DFT results

FePb in P6/mmm by TM → average DOS within approximately ±0.2 eV of the Fermi level 0.574 states/eV per atom, spin polarisation in the vicinity of the Fermi level -10.33 %, max. atomic spin moment m_s 2.374 μ_B
cubic lanthanum dihydride, +1% (110) biaxial strain by HISS → average DOS within approximately ±0.2 eV of the Fermi level 0.244 states/eV per atom, mean magnitude of the group velocity on the Fermi surface 6.616 10⁵ m/s, strain energy per atom 1.384 meV/atom, mean biaxial stress (tension positive) 1.467 GPa
In-Sn-Bi compound InSn3Bi in No. 11 by mBEEF → average DOS within approximately ±0.2 eV of the Fermi level 0.503 states/eV per atom
Al (aluminum) in No. 191 by PBEsol → average DOS within approximately ±0.2 eV of the Fermi level 0.442 states/eV per atom, mean magnitude of the group velocity on the Fermi surface 13.50 10⁵ m/s
silver strontium oxide Ag2SrO2 in No. 164 by mBEEF → average DOS within approximately ±0.2 eV of the Fermi level 0.425 states/eV per atom
AgTeF6 in No. 225, +2.4% (111) biaxial strain by HSE06 → average DOS within approximately ±0.2 eV of the Fermi level 0.215 states/eV per atom, strain energy per atom 1.170 meV/atom, mean biaxial stress (tension positive) 0.358 GPa
Ru4Ni in Immm by MS-B86bl → average DOS within approximately ±0.2 eV of the Fermi level 0.931 states/eV per atom
zirconium tantalum germanide Zr5TaGe4 in No. 83, -2% (001) biaxial strain by r2SCAN (remark: doubtful: the k-mesh, or the interpolation on it, may be too coarse) → average DOS within approximately ±0.2 eV of the Fermi level 0.627 states/eV per atom
tantalum platinum silicide TaPtSi in No. 63 by r2SCAN → average DOS within approximately ±0.2 eV of the Fermi level 0.576 states/eV per atom, G_VRH 91.68 GPa, VRH Young's modulus 244.3 GPa, energy relative to the Pnma phase 188.7 meV/atom, ν (Hill average) 0.332, polycrystalline longitudinal elastic wave velocity v_l 4.987 km/s
W-Rh-Al compound WRh2Al in No. 123 by LDA (remark: doubtful: the average over energy may be far from the value at the Fermi level itself, and can even change the other way) → average DOS within approximately ±0.2 eV of the Fermi level 0.320 states/eV per atom, mean magnitude of the group velocity on the Fermi surface 5.843 10⁵ m/s
BaMgSiSn2 in I-4m2 by PBEsol+SOC → average DOS within approximately ±0.2 eV of the Fermi level 0.315 states/eV per atom
tin zinc telluride Sn4ZnTe5 in No. 139 by LAK → average DOS within approximately ±0.2 eV of the Fermi level 0.094 states/eV per atom